formula & symmetry & theory & remark & result \\
\hline
Ge5SSeTe3 & R3m & MACE-MPA-0 (machine-learned potential) & doubtful: it relaxed to a cell whose proportions differ from the given one's by over 8% & unit cell volume (hexagonal axes) 999.9 Å³; number of formula units Z 3 \\
Zr2InN & P63/mmc & HSE06 & - & unit cell volume (Z = 2) 138.5 Å³ \\
orthorhombic perovskite LaInO3 & - & HSE06 & - & volume of the unit cell (20 atoms) 279.8 Å³; volume per atom 13.99 Å³ \\
YbHgSn & P63mc & r²SCAN & - & cell volume V 154.3 Å³; number of formula units Z 2 \\
D022 TaPd3 & I4/mmm & MACE-MPA-0 (machine-learned potential) & - & volume of the conventional unit cell 124.3 Å³; number of formula units Z 2 \\
V4PtZn & P4/mmm & HSE06 & - & volume of the unit cell (Z = 1) 82.11 Å³ \\
KScIn2Br6 & R-3 & r2SCAN+rVV10 & - & unit cell volume (hexagonal axes, Z = 3) 1023 Å³ \\
TaNi3 & Pm-3m & LAK & - & conventional cell volume (Z = 1) 51.02 Å³ \\
NdFeNi4 & P-6m2 & CHGNet 0.3.0 (machine-learned potential) & - & volume of the unit cell (Z = 1) 85.71 Å³; volume per atom 14.29 Å³ \\
Na2SiSe3 & Cmc21 & SevenNet-0 (machine-learned potential) & - & unit cell volume 690.4 Å³; number of atoms in the cell 24 \\
CsUF6 & R-3 & PBEsol+U & - & unit cell volume (hexagonal axes, 24 atoms) 469.2 Å³; volume per atom 19.55 Å³ \\
Be15Zr6Co8 & Fm-3m & PBE & - & volume of the unit cell (116 atoms) 1327 Å³ \\
Na3CuI4 & Pmn21 & r²SCAN & - & unit-cell volume 631.7 Å³; number of atoms in the cell 16 \\
CuVO3 & Cmcm & HISS & - & volume of the conventional unit cell 283.5 Å³; number of atoms in the cell 20 \\
Ba2Sr2PbGeS8 & Pm & PET-OMAD-S+D3(BJ) (machine-learned potential) & - & cell volume 358.3 Å³; number of atoms in the cell 14 \\
Fe2BiSbO8 & Immm & HSE06 & not the ground state & volume of the unit cell (24 atoms) 275.6 Å³; volume per atom 11.49 Å³ \\